Y8CoIr2 in C2/m
functional: r2SCAN
width of hyperbolic range: 0.00 eV
mean interband ε2 from 800 to 2500 nm: 33

In2GaBi in P21/m
functional: r²SCAN+rVV10
width of hyperbolic range: 0.00 eV
mean interband ε2 from 800 to 2500 nm: 74